DFT results

When La3 O5 [P6₃/mcm] is calculated with r²SCAN, the average volume per atom is 14.9 Å3/atom.
When Ag2Co5Cu [Cmmm] is calculated with EAM (force field) (remark: without LO-TO splitting), the top zone-centre optical mode is 266 cm⁻¹.
We ran r²SCAN on Ba2Ta5O9 [P4/mmm] and found that its enthalpy of formation is -2.83 eV/atom.
We ran r²SCAN on Fe3 Ge2 Ti2 [R3m] and found that its 450 nm reflectance is 51 %, its 550 nm reflectance is 51 %, its 633 nm reflectance is 51 % and its 650 nm reflectance is 50 %.
We ran PBEsol on C1 Ge1 Si6 Sn4 [C2] (+2.4% biaxial strain in the (001) plane, other dimensions held) and found that its minimum optical phonon frequency ω_min at the Γ point (imaginary modes negative) is 65.08 cm⁻¹.
We ran r²SCAN+rVV10 on Mn1 Zn12 [Im-3] and found that its average volume per atom is 14.6 Å3/atom.
When a Cl dopant on a S site (Cl_S) in 4H-SnS₂ [P6₃mc] (site 2a at 0 0 0.12, in the growth that favours it most) is calculated with r²SCAN+rVV10 with HSE06 band edges (remark: further charges may be stable), the formation energy for EF in the middle of the band gap is -0.07 eV.
We ran r²SCAN+rVV10 on C7H5F2NO [P21] and found that its first-order pressure coefficient of the electronic gap is -181 meV/GPa, its calculated band gap volume deformation potential is 2.42 eV, its calculated direct-gap volume deformation potential aV is 1.94 eV and its bulk modulus is 13.3 GPa.
When Mg1 O4 Zn1 Zr1 [Imma] is calculated with r²SCAN, the energy above the convex hull is 77 meV per atom, the cohesive energy of the solid is 5.73 eV/atom and the density is 4.95 g cm⁻³.
We ran r²SCAN on LaCeOs2P2O2 [P4mm] and found that its resistivity × MFP, worst axis is 591 ×10⁻¹⁶ Ω m².
We ran r²SCAN+rVV10 on Au1 In5 Te8 [C2] and found that its average Bader charge of Au is -0.27 e, its average Bader charge of In is 0.79 e and its average Bader charge of Te is -0.46 e.
When Ag4 In1 Sc1 [P6/mmm] is calculated with r²SCAN, the optical absorption per unit volume of a small spherical particle in water between 400 and 700 nm is 24 μm²/μm³ and the optical absorption per unit volume of a small spherical particle in water between 700 and 1350 nm is 4.3 μm²/μm³.
We ran r²SCAN+U on CoBPO4(OH)2 [P3121] and found that its Js is 0.34 T.
We ran r²SCAN on polar LiOsO₃ (at 600 K) and found that its median MFP of heat-carrying phonons is 22 nm, its median velocity of the phonons responsible for heat conduction is 3.4 km/s and its median relaxation time of heat-carrying phonons is 7.1 ps.
We ran HSE06 on Sn on Hf's site next to a vacancy of Hf in monoclinic HfO2 [P21/c] (remark: Sn_Hf–v_Hf(-4) may not be converged; Sn_Hf–v_Hf can rearrange into a lower defect) and found that its total spin moment for q = -4 is 0 μ_B.
We ran r²SCAN on La5Sn3 [P63/mcm] and found that its enthalpy of formation is -0.83 eV/atom.
We ran PBEsol on Ga2Se2Te [I41md] (+4.5% biaxial strain in the (100) plane) and found that its minimum optical phonon frequency ω_min at the Γ point (imaginary modes negative) is 30.68 cm⁻¹.
When Ag3 Cs1 K2 Sb2 [R-3m] is calculated with r²SCAN (remark: doubtful), the mh* (harmonic average over directions) is 0.562 m_0.
When HfRh/AlN(10-10) is calculated with r²SCAN, the interface energy per unit area is 1.66 J m-2.
When a Zr monovacancy (V_Zr) in monoclinic ZrO₂ is calculated with HSE06 (remark: the host may rearrange around v_Zr(0); the host may rearrange around v_Zr(-1); v_Zr can rearrange into a lower defect), the transition level ε(0/1−) measured from the VBM is 1.96 eV and the transition level ε(0/1−) measured down from the CBM is 3.24 eV.
We ran HSE06 on K1 Na1 Nd1 O5 Ta1 [P4/nmm] (remark: 4f levels left out) and found that its calculated minimum vertical gap between the valence and conduction bands is 4.97 eV, its calculated band gap with SOC is 4.97 eV and its calculated min. direct gap (incl. SOC) is 4.97 eV.
We ran r²SCAN+SOC on n-type conduction in Mg5 Se4 Te1 [I-4m2] and found that its Seebeck coefficient at 900 K and a carrier concentration of 1e+18 cm⁻³ is -451 μV K⁻¹, its Seebeck coefficient at 900 K and a carrier concentration of 1e+19 cm⁻³ is -258 μV K⁻¹ and its Seebeck coefficient at 900 K and a carrier concentration of 1e+20 cm⁻³ is -101 μV K⁻¹.
When Ba3 Ga4 Zn2 [P-6m2] is calculated with r²SCAN, the bulk modulus K is 39 GPa.
When Bi1 Ca4 N1 Te1 [Cmcm] is calculated with r²SCAN+rVV10, the n(Te 5s) per atom summed over filled states is 1.8, the occupied Te 5s band centre relative to the VBM is -11.46 eV, the n(Te 5p) per atom summed over filled states is 5.3 and the occupied Te 5p band centre relative to the VBM is -3.15 eV.